DFT results

BaBi₂F₈ [C2/m] by DFT (r2SCAN) -> first moment of the normalized barium partial phonon density of states 88 cm-1, first moment of the normalized bismuth partial phonon density of states 110 cm-1, first moment of the normalized fluorine partial phonon density of states 231 cm-1